crystal  space group  case  functional  electronic heat capacity coefficient [mJ/(mol K²)]
RuCo2Ni  R3m  (11-20) slab, 3.8 Å film  PBEsol+DMFT  75.68